DFT results

crystal  space group  system  functional  remark  result  experiment
Pd14PtZn  Amm2  -  r²SCAN  -  ⟨V_Bader⟩(Pd) 15.0 Å^3; ⟨V_Bader⟩(Pt) 17.2 Å^3; ⟨V_Bader⟩(Zn) 10.9 Å^3  -
calcium yttrium phosphide CaY2P  R-3m  -  r²SCAN+rVV10  -  net magnetization 0.0 μ_B/atom  -
intermetallic Y2CuAu  P21/m  -  r²SCAN  -  V_zz(Cu) 3.60 ×10²¹ V/m²; EFG asymmetry parameter η at the Cu site 0.74; size of the Cu NMR quadrupolar coupling C_Q 19.1 MHz; max. NQR freq. (Cu) 10.4 MHz  -
amorphous HfO2  -  Tl on Hf's site, mean over sites  HSE  this method missed its lab check; a learned potential made the glass; only 3 of 6 sites gave a value  vertical defect level above E_v, charge state 0 to -1 2.61 eV; E_CBM − ε_vert(0→-1) 2.96 eV  -
intermetallic LiMg2Cu3  P63/mmc  face: (0 0 1)  r²SCAN, with faces that a learned potential relaxed and DFT didn't  -  nanoparticle formation energy ΔE_f at a size of 5 nm, using slab models relaxed only with a machine-learned interatomic potential 0.026 eV/atom  -
beryllium chromium nitride BeCrN2  R3m  (10-14)-oriented surface, no spin  r²SCAN  may be polar  surface energy per unit area 2.5 J m-2  -
strontium yttrium boride Sr3YB24  Pmmm  -  r²SCAN  -  V_zz(Y) 1.26 ×10²¹ V/m²; EFG asymmetry parameter η at the Y site 0.95  -
Hf2IrAg  P4/mmm  -  r²SCAN  -  electronic DOS in a window of about ±0.2 eV centered on the Fermi energy 0.659 states/eV per atom; average band velocity magnitude at E_F 3.986 10⁵ m/s  -
LiInCl4  C2/m  -  r²SCAN+rVV10  -  V_zz(Li) 0.055 ×10²¹ V/m²; EFG asymmetry parameter η at the Li site 0.21; size of the Li NMR quadrupolar coupling C_Q 0.053 MHz; max. NQR freq. (Li) 0.027 MHz; V_zz(In) -11.5 ×10²¹ V/m²; EFG asymmetry parameter η at the In site 0.19  -
AlCaNaO7Si2  P21  -  r²SCAN shifted to the HSE06 gap  -  long-wavelength refractive index 1.59; optical dielectric constant 2.54; refractive index at 589 nm 1.61; optical anisotropy Δn in the long-wavelength limit 0.013; double refraction for 589 nm light 0.013; Abbe number 71  AlCaNaO7Si2 (sodium melilite, P-421m): refractive index 1.575 (at 589 nm, along c)
intermetallic Zr2MnRh  Fm-3m  -  r²SCAN  -  wavelength of the reflectance dip 410 nm; dip reflectance 40 %  -
CCo12Ge4U6  Im-3m  -  r²SCAN  -  PDOS(E_F) of uranium 6d orbitals per eV per atom of U 0.62; PDOS(E_F) of uranium 5f orbitals per eV per atom of U 1.74; PDOS(E_F) of cobalt 3d orbitals per eV per atom of Co 0.60; PDOS(E_F) of germanium 4s orbitals per eV per atom of Ge 0.026; PDOS(E_F) of germanium 4p orbitals per eV per atom of Ge 0.38; PDOS(E_F) of carbon 2p orbitals per eV per atom of C 0.15  -
intermetallic MoCu5  Cmmm  -  GGA-PBEsol  -  min. optical phonon freq. at Γ (imag. as negative) -50.05 1/cm  -
SrNi2Fe(PO4)3  Imma  -  r²SCAN+U  -  constant-volume specific heat capacity at 298 K 0.580 J/g·K  -
yttrium rhodium titanium oxide YRhTiO5  Pbam  -  r²SCAN  -  density ρ 5.89 g/cm^3; E_compound − E_competing phases 110 meV/atom; energy of cohesion 6.24 eV/atom  -
lithium hafnium bromide Li2HfBr6  P-31c  -  r²SCAN+rVV10 shifted to the HSE06 gap  -  E_onset (direct absorption, α = 1/μm) 4.47 eV; computed absorption onset relative to the band gap 0.15 eV; E_onset (direct absorption, α = 10/μm) 4.61 eV; optical absorption coefficient for vertical transitions at a wavelength of 589 nm 0.00 per μm; ideal solar cell efficiency η (thickness L = 0.5 μm, direct absorption) 0.0 %  -